DFT results

Q: What does DFT (PBEsol) give for rock-salt LiI?
A: The bulk modulus is 23 GPa.
Experiment gives it a bulk modulus of 16.8 GPa (piston volume).

Task: estimate the r2SCAN+rVV10 result for CsLuS2 (R-3m) (remark: without LO-TO splitting).
Answer: highest optical phonon frequency at Γ 289 cm^-1